Calculations on Hf2Mg3Pd3TiZr3 [Cmm2, No. 35] with PET-OMat-S (machine-learned potential) yield a bulk modulus B0 of 78 GPa.

With r²SCAN, we obtain for LaWMoSi2C [Pmmm] a 44 component of the elastic stiffness tensor in Voigt notation of 101 GPa, a 55 component of the elastic stiffness tensor in Voigt notation of 98.0 GPa and a 66 component of the elastic stiffness tensor in Voigt notation of 102 GPa.

Calculations on thallium copper oxide (Tl3Cu2O4) [C2/c, No. 15] with HSE06 yield a largest sphere-integrated Cu moment magnitude of 0.68 Bohr magnetons.

Calculations on PbCo2(AsO4)2 [R-3] with r²SCAN+U yield an effective mass of electrons of 0.68 m_e.

Calculations on AuInSTe [Cc, No. 9] with r²SCAN yield a lowest Γ-point phonon frequency excluding acoustic modes (imaginary reported as negative) of 20.45 cm-1.

With r²SCAN, we obtain for intermetallic CrFe2Ni5 [I4/mmm, No. 139] a calculated bandgap of 0.0 eV.

With r²SCAN+rVV10, we obtain for Br6HPa [P-1, No. 2] an occupation n_6d per Pa atom of 2.6, an occupation n_5f per Pa atom of 1.6, a centroid of the occupied Pa 5f PDOS (E_VBM = 0) of -0.97 eV, an occupation n_1s per H atom of 0.6, a centroid of the occupied H 1s PDOS (E_VBM = 0) of -5.35 eV and an occupation n_4p per Br atom of 5.1.

With r²SCAN, we obtain for barium silver tantalum oxide (Ba2AgTaO6) [Fm-3m, No. 225] (at 600 K) a frequency at which the normalised accumulated lattice thermal conductivity for 100 nm crystallites reaches 50% of 75 cm-1 and a frequency at which the normalised accumulated lattice thermal conductivity for 100 nm crystallites reaches 90% of 270 cm-1.

With r²SCAN, we obtain for Ba3Ag9Zn2 [Immm] a Bader volume averaged over Ba sites of 28.5 Å³, a Bader volume averaged over Ag sites of 24.5 Å³ and a Bader volume averaged over Zn sites of 19.0 Å³.

With r²SCAN, we obtain for F6HHgNa2 [Pnnm, No. 58] a mean Bader effective charge QB of Na of 0.91 e, a mean Bader effective charge QB of Hg of 1.60 e, a mean Bader effective charge QB of H of 0.73 e and a mean Bader effective charge QB of F of -0.69 e.

Calculations on SSb [P-3m1, No. 164] with r²SCAN+rVV10 yield a volume of 26 Å3/atom.

With r²SCAN, we obtain for intermetallic Mn2Pt4Cu3 [C2/m, No. 12] a magnetic moment per atom of 0.0 μ_B/atom.

With r²SCAN, we obtain for gadolinium osmium boride (GdOsB4) [Pbam, No. 55] a maximum integrated spin magnetization within an atomic sphere of 6.93 Bohr magnetons and an E(best non-AM order) − E(best AM order) of -2.9 meV per magnetic atom.

Calculations on Pt3S4Se6V2 [P3m1, No. 156] (-1.5% biaxial strain in the (0001) plane) with HSE06+D3(BJ) yield a magnetic moment per atom of 0.1 μ_B/atom.

Calculations on Ba2BrClH2 [P4mm, No. 99] with r²SCAN yield a dNN(Ba–H) of 2.67 Å, a dNN(Ba–Br) of 3.32 Å and a dNN(Ba–Cl) of 3.33 Å.

Calculations on GeNa2OS2 [Cmc21, No. 36] with r²SCAN yield a volume of 21 Å3/atom.

Calculations on strontium zinc oxide (Sr2ZnO3) [C2/c, No. 15] with HSE06 yield an ε_inf of 3.50, an optical index n of 1.87, a birefringence of 0.044, a normal-incidence reflectance below the band gap of 0.092 and an electronic polarizability of 9.81 Å³ per formula unit.

Calculations on C2Hf3Sb2Ti [P3m1, No. 156] with r²SCAN yield a volume of 17 Å3/atom.

Calculations on Ti6Fe7Zn5 [P-3m1] with r²SCAN+DMFT at 600 K with a fixed double counting, paramagnetic yield an Eg (DMFT, paramagnetic) of 0.0 eV, a largest single-axis instantaneous local moment from dynamical mean-field theory of 1.94 Bohr magnetons and a largest long-time local moment (z component, paramagnetic DMFT) of 0.76 Bohr magnetons.

Calculations on intermetallic MgFePt6 [P4/mmm, No. 123] with PBEsol+DMFT at 600 K with a fixed double counting yield a relative DMFT spectral weight of the magnetic ions at the poorer gap edge (taken as 0 for no gap or a gap set by a wide band) of 0.00 %.

Calculations on Sc2Mg2Cu2AgZn [P-4m2] with r²SCAN yield a Sc 3d partial density of states at the Fermi level per eV per Sc atom of 1.35, a Cu 3d partial density of states at the Fermi level per eV per Cu atom of 0.11, an Ag 4d partial density of states at the Fermi level per eV per Ag atom of 0.058 and a Zn 3d partial density of states at the Fermi level per eV per Zn atom of 0.013.

Calculations on Ti2CuSi4 [Cmcm] with r²SCAN (remark: metallic, and in good metals electrons carry most of the heat) yield a carrier thermal conductivity at 300 K according to the Wiedemann–Franz law of 24 W/mK, a ratio of bulk to shear moduli (K/G) of 1.28, a P-wave velocity VP of 7.83 km/s, a shear-wave speed cs of 4.85 km/s, an average sound velocity of 5.34 km/s, a characteristic Debye temperature Θ of 663 K and a minimum phonon thermal conductivity of 1.7 W/mK.

With r²SCAN, we obtain for intermetallic NiCu5 [C2/m, No. 12] an interband contribution to ε2 at 3 eV of 9.0 and an interband contribution to ε2 at 5 eV of 5.8.

Calculations on AsBrCl2 [P1, No. 1] (at 2 GPa) with HSE06+D3 (remark: without LO-TO splitting) yield a highest-frequency Γ mode without LO–TO splitting of 370 cm-1.